Simulation summary

FrAu (Pm-3m) | r²SCAN with spin–orbit coupling | magnitude of the valence-band spin splitting 0.00 meV | spin-splitting coefficient α_VB 0.00 eV Å | conduction band spin-splitting energy 0.00 meV | conduction-band spin-splitting coefficient α 0.00 eV Å
orthorhombic SeS (Fddd, orthorhombic), (133)-oriented surface, top layer SeS, then SeS and SeS, from the bulk band edges | r²SCAN+rVV10 | surface ionization energy 5.2 eV
Sc4InSbN2 (P-6m2) | r2SCAN | absolute value of eQV_zz/h at the antimony nucleus 402 MHz | highest NQR transition frequency for Sb 121 MHz | electric field gradient V_zz at N 0.15 ×10²¹ V/m² | EFG asymmetry parameter η at the N site 0.00 | absolute value of eQV_zz/h at the nitrogen nucleus 0.074 MHz | highest NQR transition frequency for N 0.056 MHz
WC-type HfS (P-6m2, hexagonal), (10-12)-oriented surface | r²SCAN+rVV10 | E_surf 2.0 J m⁻²
tetragonal NiRhAu2 (P4mm, tetragonal) | r²SCAN with spin–orbit coupling | μ_orb of Ni (spins ∥ c) 0.060 μB | orbital moment of Ni for a-axis magnetisation 0.048 μB
tetragonal ordered Cd0.5Hg0.5Se (I-42d, tetragonal) | Stillinger-Weber (force field) | volume per atom 28 Å³ per atom
cubic Ca3Y2Si3O12 (Ia-3d, cubic), T/K = 600 | r2SCAN | third- to second-order force ratio F_3/F_2 in percent at classical thermal displacements 20 | 4ph percentage of the scattering rate of heat-carrying modes 13 | off-diagonal contribution to lattice thermal conductivity in percent 53
tetragonal K2SrP4O12 (I-4, tetragonal), La substitutional on Sr (LaSr), at the chemical potential limit most favorable to the defect | r²SCAN with HSE06 band edges (remark: further charges may be stable) | formation energy ΔE_f with the Fermi level at the center of the bandgap -0.23 eV
trigonal TlAgSnF6 (P312, trigonal), tin-119 Mössbauer spectra | r2SCAN | Sn Mössbauer shift δ (w.r.t. CaSnO3 or SnO2) -0.23 mm/s | Sn quadrupole splitting -0.14 mm/s | electric field gradient V_zz at Sn 1.67 ×10²¹ V/m² | EFG asymmetry parameter η at the Sn site 0.00
ScPdZn4 (F-43m) | r2SCAN | partial DOS of Sc 3d states at E_F per eV and Sc atom 1.66 | partial DOS of Pd 4d states at E_F per eV and Pd atom 0.52 | partial DOS of Zn 3d states at E_F per eV and Zn atom 0.019
ZrAgIn (P-6m2) | r2SCAN | volume per atom 21 Å³ per atom
monoclinic C12H6Br2Cu2FeN8 (C2/c, monoclinic) | r²SCAN+rVV10 | energy above the hull (EAH) 336 meV per atom | E_coh 5.07 eV/atom | crystal density 2.55 g/cc
monoclinic PbTiO2 (C2/m, monoclinic) | r²SCAN+U+rVV10 | crystal density 7.22 g/cc | formation energy ΔE_cp relative to the most competing phases 45 meV per atom | density of states at the Fermi energy 0.17 per eV per atom
monoclinic Ca2Hf3S8 (C2/m, monoclinic) | r2SCAN | C44 33.0 GPa | C55 26.6 GPa | C66 12.0 GPa | C15 3.3 GPa | C25 2.5 GPa | C35 -8.7 GPa
triclinic AgS2O7 (P-1, triclinic) | r2SCAN | shear elastic modulus 10.2 GPa | Young's modulus E 27.7 GPa | transverse contraction ratio 0.35 | crystal density 3.09 g/cc | bulk modulus −V(∂P/∂V) 26.8 GPa | universal anisotropic index 3.2
monoclinic K3Cu3Nb2S8 (C2/c, monoclinic) | r²SCAN+rVV10 | average Bader charge of K 0.85 e | average Bader charge of Cu 0.46 e | average Bader charge of Nb 1.81 e | average Bader charge of S -0.94 e
monoclinic SrAu2Sb2 (P2_1/m, monoclinic) | r²SCAN+rVV10 | absorptive part ε_2 of the interband dielectric function averaged from 800 to 2500 nm 20
tetragonal SrSiSO2 (P4/mmm, tetragonal) | r2SCAN | computed E_g 0.0 eV
rhombohedral RbHoSe2 (R-3m, rhombohedral), electron transport | HSE06 | Seebeck coefficient S at T = 900 K and doping concentration 1e+18 cm⁻³ -669 μV K⁻¹ | Seebeck coefficient S at T = 900 K and doping concentration 1e+19 cm⁻³ -471 μV K⁻¹ | Seebeck coefficient S at T = 900 K and doping concentration 1e+20 cm⁻³ -277 μV K⁻¹ | Seebeck coefficient S at T = 900 K and doping concentration 1e+21 cm⁻³ -111 μV K⁻¹
triclinic C12H20CuN12Na2O18 (P-1, triclinic) | r²SCAN+rVV10 | valence band effective density of states N_v at room temperature 7.6e+20 cm^-3 | spacing between the uppermost valence band and the next one of like spin 0.90 eV | magnitude of the VBM offset between spin channels 0.83 eV
AgI3O8 (Pnc2, No. 30), substitutional samarium impurity at the silver site, at (0.5, 0, 0.03) on the 2b Wyckoff position | HSE06 (remark: further charges may be stable; 4f levels left out) | (0/2+) charge transition level above the VBM 1.95 eV | (0/2+) charge transition level below the CBM 1.77 eV
C4H5N3O2 (P1), at 6 GPa | GLLB-SC | electron effective mass m* 2.34 mₑ
orthorhombic WNiB2 (Pnma, orthorhombic) | r2SCAN | electric field gradient V_zz at W 7.08 ×10²¹ V/m² | EFG asymmetry parameter η at the W site 0.18 | electric field gradient V_zz at Ni 2.68 ×10²¹ V/m² | EFG asymmetry parameter η at the Ni site 0.30 | absolute value of eQV_zz/h at the nickel nucleus 10.5 MHz | highest NQR transition frequency for Ni 5.33 MHz
tetragonal ScRuIn (I4mm, tetragonal) | r2SCAN | B/G 1.82 | longitudinal wave velocity 5.20 km/s | sound velocity v_T (shear mode) 2.93 km/s | Debye-averaged speed of sound 3.26 km/s | characteristic Debye temperature Θ 369 K | lower limit of lattice thermal conductivity 0.89 W m-1 K-1